Compound; Space group; Theory; Result
CrP2O6; C2/c; HSE06; theoretical band gap Eg 4.2 eV
Ti6TaIn3; P21/m; r2SCAN; volume per atom 18 Å3/atom
Hf3SiC2; P6_3/mmc; r2SCAN; volume per atom 15 Å3/atom
Cu2In2Sn; C2/c; r2SCAN; "reflectivity for light of wavelength 450 nm 76 %; reflectivity for light of wavelength 550 nm 79 %; reflectivity for light of wavelength 633 nm 79 %; reflectivity for light of wavelength 650 nm 78 %"
Y3Cu4As4O2; I4/mmm; r2SCAN; "elastic constant C11 172 GPa; elastic constant C12 69.0 GPa; elastic constant C13 68.8 GPa; elastic constant C33 114 GPa; elastic constant C44 34.6 GPa; elastic constant C66 47.9 GPa"
Li2FeVO4; I-4m2; r2SCAN+U; K0 142 GPa
Mg2SiSe4; Pnma; r2SCAN shifted to the HSE06 gap; "zero-frequency electronic refractive index 2.37; high-frequency relative permittivity 5.60; optical constant n at 589 nm 2.48; birefringence Δn at long wavelengths 0.091; birefringence at a wavelength of 589 nm 0.105; Abbe's number 16"
Al2Hf5N3; R-3m; r2SCAN; K0 181 GPa